AlBNP (P3m1, trigonal) (+0.8% biaxial strain parallel to (0001)) was studied in GGA-PBE, where its mean atomic volume equals 11.8 Å³/atom.

Within HSE06@PBE, BiAlO3 (R3m, rhombohedral) (+1.2% biaxial strain parallel to (0001)) is found to have a computed Eg of 4.09 eV.

Within GGA-PBE, Lu4O4NCl (P-3m1, trigonal) is found to have a density ρ of 8.95 g/cc, an energy relative to competing phases of 118 meV atom⁻¹ and a cohesion energy of 6.50 eV per atom.

Within PET-OMat-S (machine-learned potential), Si2CSn (Fmm2, orthorhombic) (+2% [001] uniaxial strain) is found to have a strain energy of 3.541 meV atom⁻¹ and a uniaxial tensile stress (negative in compression) of 3.049 GPa.